Computed values

D022 titanium trialuminide, P = 6 GPa / PBE / lowest zone-center optical phonon frequency (negative if imaginary) 210.8 1/cm
RuCoSi4 (P4/mmm) / SevenNet-0 (machine-learned potential) / lowest zone-center optical phonon frequency (negative if imaginary) 98.77 1/cm
hexagonal WGe (P-6m2, No. 187) / PBE / lowest zone-center optical phonon frequency (negative if imaginary) 212.3 1/cm
trigonal GaInPAs (P3m1, No. 156), under uniaxial strain of -3% in the [0001] direction, other dimensions fixed / PET-OMat-S (machine-learned potential) / lowest zone-center optical phonon frequency (negative if imaginary) 46.31 1/cm
trigonal TaSiC2 (P3m1, No. 156) / PBEsol / lowest zone-center optical phonon frequency (negative if imaginary) 139.2 1/cm / phonon-limited in-plane resistivity ρ_ab at 300 K 70.96 uOhm cm / phonon-limited resistivity along the c axis at 300 K 60.32 uOhm cm / λ_ep 0.930 / electron mean free path (EMFP) at 300 K 2.374 nm
tetragonal SrGe4 (I4/mmm, No. 139) / r2SCAN / lowest zone-center optical phonon frequency (negative if imaginary) 73.17 1/cm
hexagonal TaBeSi (P63/mmc, No. 194) / PET-OMAD-S (machine-learned potential) / lowest zone-center optical phonon frequency (negative if imaginary) 116.6 1/cm
L12 Al3Lu / PBEsol / lowest zone-center optical phonon frequency (negative if imaginary) 189.1 1/cm / λ_ep 0.251 / electron mean free path (EMFP) at 300 K 18.72 nm